Calculated properties

We ran r²SCAN on RuFe2Nb (F-43m, no. 216) and found that its average QTAIM charge of Nb is 1.11 e, its average QTAIM charge of Fe is -0.02 e and its average QTAIM charge of Ru is -1.08 e. When Ga3Ir4ZrY2 (P-4m2, no. 115) is calculated with r²SCAN, the average QTAIM charge of Y is 1.84 e, the average QTAIM charge of Zr is 1.62 e, the average QTAIM charge of Ir is -1.52 e and the average QTAIM charge of Ga is 0.26 e. We ran r2SCAN+U on TlPbUCl6 (P-31c) and found that its average QTAIM charge of Tl is 0.80 e, its average QTAIM charge of Pb is 1.35 e, its average QTAIM charge of U is 2.13 e and its average QTAIM charge of Cl is -0.71 e. We ran r²SCAN on Ag2Rh3Sr8 (Cmmm, no. 65) and found that its average QTAIM charge of Sr is 1.18 e, its average QTAIM charge of Rh is -2.03 e and its average QTAIM charge of Ag is -1.69 e. We ran r2SCAN+rVV10 on Y7FeI12 (R-3) and found that its average QTAIM charge of Y is 1.65 e, its average QTAIM charge of Fe is -2.89 e and its average QTAIM charge of I is -0.72 e. When NpRb4O5 (I4, no. 79) is calculated with r2SCAN+U, the average QTAIM charge of Rb is 0.83 e, the average QTAIM charge of Np is 2.70 e and the average QTAIM charge of O is -1.21 e. We ran r²SCAN on Zr5O2N5 (Cm) and found that its average QTAIM charge of Zr is 2.33 e, its average QTAIM charge of O is -1.40 e and its average QTAIM charge of N is -1.77 e. We ran r²SCAN on Y5AsSe4 (Immm, no. 71) and found that its average QTAIM charge of Y is 1.72 e, its average QTAIM charge of As is -2.01 e and its average QTAIM charge of Se is -1.64 e. When Ga3In (P63/mmc, no. 194) is calculated with r²SCAN, the average QTAIM charge of In is 0.20 e and the average QTAIM charge of Ga is -0.07 e. We ran r2SCAN+rVV10 on InPbSeI (R3m, no. 160) and found that its average QTAIM charge of Pb is 0.93 e, its average QTAIM charge of In is 0.62 e, its average QTAIM charge of Se is -0.98 e and its average QTAIM charge of I is -0.57 e. We ran r²SCAN on V4GeSiC2 (P-6m2, no. 187) and found that its average QTAIM charge of V is 1.26 e, its average QTAIM charge of Ge is -0.78 e, its average QTAIM charge of Si is -0.78 e and its average QTAIM charge of C is -1.74 e. When ErAgW2O8 (C2/m) is calculated with r²SCAN, the average QTAIM charge of Ag is 0.75 e, the average QTAIM charge of Er is 2.31 e, the average QTAIM charge of W is 3.07 e and the average QTAIM charge of O is -1.15 e.